DFT results

AcZn3Rb2F12 (R-3m); r²SCAN; E_hull: 39 meV atom⁻¹; cohesive energy: 4.10 eV atom⁻¹; D(EF): 0.45 per eV per atom; γ_band: 19.1 mJ/(mol K²); volumetric mass density: 4.94 g/cm^3; DFT+SOC formation energy: -2.987 eV atom⁻¹
AlTi2N MAX phase; PBEsol+DMFT; Sommerfeld coefficient γ: 5.616 mJ/(mol K²); vs expt.: Sommerfeld coefficient 5.92 mJ/(mol K²) (MAX phase, low-temperature heat capacity)
PdRh2Si3 (Pnma); PET-MAD, harmonic, at constant volume, on a structure that the potential relaxed and DFT didn't; harmonic phonon heat capacity at 298 K calculated with a machine-learned potential: 133.2 J/(mol K)
chromium monosilicide (CrSi) (P4/nmm); PBEsol+DMFT; Sommerfeld coefficient γ: 2.034 mJ/(mol K²)
Ca3As4 (Fdd2); r2SCAN+rVV10; CV at 50 K: 54.6 J/(mol K); CV at 100 K: 117.6 J/(mol K); CV at 200 K: 156.8 J/(mol K); CV at 298 K: 165.9 J/(mol K); CV at 600 K: 172.2 J/(mol K); CV at 1000 K: 173.6 J/(mol K)
NiPtCo4 (P6/mmm); PBEsol+DMFT; Sommerfeld coefficient γ: 193.86 mJ/(mol K²)
In4Mg3Ca (P4/mmm); r²SCAN; E_hull: 53 meV atom⁻¹; cohesive energy: 2.35 eV atom⁻¹; D(EF): 0.35 per eV per atom; γ_band: 6.56 mJ/(mol K²); volumetric mass density: 4.96 g/cm^3
GaAu2Cu3 (Cmmm); r²SCAN; E_hull: 35 meV atom⁻¹; cohesive energy: 3.63 eV atom⁻¹; D(EF): 0.29 per eV per atom; γ_band: 4.08 mJ/(mol K²); volumetric mass density: 12.85 g/cm^3; DFT+SOC formation energy: -0.074 eV atom⁻¹
Nb10Ge6C (P-31m); r²SCAN; E_hull: 0.0 meV atom⁻¹; cohesive energy: 6.21 eV atom⁻¹; D(EF): 0.54 per eV per atom; γ_band: 21.8 mJ/(mol K²); volumetric mass density: 8.44 g/cm^3
Y8SiTe3Se3 (R-3m); r2SCAN+rVV10; E_hull: 63 meV atom⁻¹; cohesive energy: 5.25 eV atom⁻¹; D(EF): 0.46 per eV per atom; γ_band: 16.2 mJ/(mol K²); volumetric mass density: 5.46 g/cm^3; DFT+SOC formation energy: -1.572 eV atom⁻¹
NiLaO2 (P4/mmm); PBEsol+DMFT; Sommerfeld coefficient γ: 23.496 mJ/(mol K²)
MoV2S8 (Cmm2); PBEsol+DMFT; Sommerfeld coefficient γ: 12.32 mJ/(mol K²)
RuSrPF(100) (P4/nmm), 6.0 Å film; PBEsol+DMFT; Sommerfeld coefficient γ: 6.040 mJ/(mol K²)
Ni4Hf3As4 (Pm); r²SCAN; E_hull: 6 meV atom⁻¹; cohesive energy: 5.26 eV atom⁻¹; D(EF): 0.14 per eV per atom; γ_band: 3.6 mJ/(mol K²); volumetric mass density: 10.23 g/cm^3; DFT+SOC formation energy: -0.786 eV atom⁻¹
Sn2InIr (Cmcm); r²SCAN; E_hull: 129 meV atom⁻¹; cohesive energy: 4.17 eV atom⁻¹; D(EF): 0.30 per eV per atom; γ_band: 2.84 mJ/(mol K²); volumetric mass density: 10.51 g/cm^3; DFT+SOC formation energy: -0.148 eV atom⁻¹
In8ZnY7Te16 (R-3m), element: Zn; a learned potential, harmonic, on a structure that the potential relaxed and DFT didn't; ω_upper/ω_lower of the lowest phonon gap (MLIP, 1 if none): 1; zero-point energy from a machine-learned potential: 16.8 meV atom⁻¹; vibrational entropy at 298 K by a learned potential: 1565 J/(mol K); centroid of the Zn partial VDOS from a machine-learned force field (MLFF): 48 1/cm